Calculated properties

The (0001) surface of TlTbSe2 [R-3m] was studied in band alignment (HSE06, as a correction to r2SCAN+rVV10) (remark: 4f levels left out), where its HSE06 min(CBO, VBO) vs. GaAs equals -1.51 eV, its HSE06 valence band offset (hole barrier) from GaAs at the most stable surface equals -1.51 eV and its E<sub>CBM</sub> − E<sub>CBM</sub>(GaAs) for the most stable facet in HSE06 equals 1.80 eV.